Within DFT-HSE06, interstitial Pt (Ptᵢ) diffusion in magnesium monoxide [Fm3̄m] (rock-salt, q = +2) is found to have a 3D migration energy barrier E_m of 0.98 eV. Migration of the P vacancy in vanadium tetraphosphide [C2/c] (path: the easiest) was studied in HSE06 on a learned potential's paths, where its activation barrier for hopping equals 0.52 eV. Within DFT-HSE06, interstitial Cu (Cuᵢ) diffusion in gallium(III) antimonide [F4̄3m] (zinc-blende, q = +1) is found to have a 3D migration energy barrier E_m of 0.12 eV. Within DFT-r2SCAN, diffusion of Ni-site Mg via Ni vacancies in nickel monosilicide [Pnma] (orthorhombic) (remark: 1 of the search's elastic bands or relaxations gave no result, which could hide a lower path) is found to have a migration barrier height along [0 1 0] of 2.67 eV and an upper limit of the migration energy for three-dimensional diffusion of 2.75 eV. H migration by the interstitial mechanism in ZnSe (zinc-blende, charge +1) was studied in RPA+ on r2SCAN's orbitals (remark: this method missed its lab check), where its energy barrier for migration in three dimensions equals 0.60 eV. Within DFT-HSE06, interstitial Br (Brᵢ) diffusion in gallium mononitride [P6₃mc] (wurtzite, q = +1) (remark: In r2SCAN a form with the displaced host atom further from the guest, or the host further rearranged, lies up to 0.2 eV below the lowest compact form) is found to have a barrier to migration along the (0 0 1) plane of 1.28 eV. Interstitial Ag (Agᵢ) diffusion in tin(II) oxide (tetragonal, q = +1) was studied in DFT-HSE06 (remark: this method missed its lab check), where its hopping barrier within the (0 0 1) plane equals 0.43 eV. Interstitial H (Hᵢ) diffusion in aluminium arsenide [F4̄3m] (zinc-blende, q = +1) was studied in DFT-r2SCAN, where its 3D migration energy barrier E_m equals 0.50 eV.